Y2RuPtAl4 in Amm2 by r2SCAN -> N_4d(EF) of Y in states/(eV·Y atom) 0.71, N_4d(EF) of Ru in states/(eV·Ru atom) 0.62, N_5d(EF) of Pt in states/(eV·Pt atom) 0.17, N_3p(EF) of Al in states/(eV·Al atom) 0.40
CsNiPaSe3 in P2_1/m by r²SCAN+rVV10 -> N_3d(EF) of Ni in states/(eV·Ni atom) 0.24, N_6d(EF) of Pa in states/(eV·Pa atom) 0.21, N_5f(EF) of Pa in states/(eV·Pa atom) 1.28, N_4p(EF) of Se in states/(eV·Se atom) 0.052
LaAuAl3 in I4mm by r2SCAN -> N_5d(EF) of La in states/(eV·La atom) 0.39, N_4f(EF) of La in states/(eV·La atom) 0.059, N_5d(EF) of Au in states/(eV·Au atom) 0.046, N_3p(EF) of Al in states/(eV·Al atom) 0.17
Ba2AgAu3Ge4 in P-4m2 by r2SCAN -> N_5d(EF) of Ba in states/(eV·Ba atom) 0.40, N_4d(EF) of Ag in states/(eV·Ag atom) 0.099, N_5d(EF) of Au in states/(eV·Au atom) 0.12, N_4s(EF) of Ge in states/(eV·Ge atom) 0.051, N_4p(EF) of Ge in states/(eV·Ge atom) 0.55
La2GdMg3Rh2Pt in Amm2 by r2SCAN -> N_5d(EF) of La in states/(eV·La atom) 0.87, N_4f(EF) of La in states/(eV·La atom) 0.091, N_5d(EF) of Gd in states/(eV·Gd atom) 0.83, N_4f(EF) of Gd in states/(eV·Gd atom) 0.035, N_4d(EF) of Rh in states/(eV·Rh atom) 0.26, N_5d(EF) of Pt in states/(eV·Pt atom) 0.12
Zr5GeBi3 in P63/mcm by r2SCAN -> N_4d(EF) of Zr in states/(eV·Zr atom) 0.77, N_4s(EF) of Ge in states/(eV·Ge atom) 0.007, N_4p(EF) of Ge in states/(eV·Ge atom) 0.16, N_6s(EF) of Bi in states/(eV·Bi atom) 0.021, N_6p(EF) of Bi in states/(eV·Bi atom) 0.11
La2Pd4Sb3As in P-4m2 by r2SCAN -> N_5d(EF) of La in states/(eV·La atom) 0.38, N_4f(EF) of La in states/(eV·La atom) 0.10, N_4d(EF) of Pd in states/(eV·Pd atom) 0.23, N_5s(EF) of Sb in states/(eV·Sb atom) 0.026, N_5p(EF) of Sb in states/(eV·Sb atom) 0.34, N_4s(EF) of As in states/(eV·As atom) 0.043
Sc9HfAl2 in P4/mmm by r2SCAN -> N_3d(EF) of Sc in states/(eV·Sc atom) 0.90, N_5d(EF) of Hf in states/(eV·Hf atom) 1.25, N_3p(EF) of Al in states/(eV·Al atom) 0.20